Calculated properties

C22H34N2Ni2O20 in P-1
functional: r2SCAN+rVV10
electron effective mass: 9.90 m_e